DFT results

[r2SCAN+rVV10 with independent particles and r2SCAN+rVV10's gap, where absorption reaches 1 per μm] RaGe2Br6 [R32]: threshold energy hν for an absorption coefficient of 1 per micron = 1.07 eV
[r2SCAN+rVV10] SrBrCl [Pnma]: mean atomic volume = 27.1 Å³/atom
[learned potential, on a structure that it relaxed and DFT didn't] PrPt6B2 [P6/mmm], (0001) facet: carbon adatom adsorption energy E_ad predicted by an ML potential on its own relaxed structure = 3.69 eV, E_ads(CH3) from MLIP relaxation = 0.21 eV, adsorption energy difference E_ads(C) − E_ads(CH3) from MLIP relaxations = 3.48 eV
[PET-OMAD-S (machine-learned potential)] fluorite-type NbH2 (remark: without LO-TO splitting): maximum zone-center phonon frequency (no LO-TO splitting) = 1283 1/cm
[anisotropic Eliashberg theory in PBEsol] MgRhSb [F-43m]: anisotropic Eliashberg T_c = 0.7 K
[r2SCAN+U] NiWO4 [I41md]: calculated density = 7.82 g/cm³, energy relative to competing phases = 63 meV atom⁻¹
[r2SCAN meta-GGA] Gd4O2N3H [R3m]: calculated density = 8.40 g/cm³, energy relative to competing phases = 87 meV atom⁻¹, E_coh = 5.99 eV/atom
[r2SCAN meta-GGA] KRuO4 [I41/a]: formation energy = -1.23 eV/atom